compound; system; theory; remark; binding energy Eb of one inserted Al atom [eV]
pyrochlore yttrium ruthenate; Al_i center; DFT (r2SCAN); with the framework broken; 1.63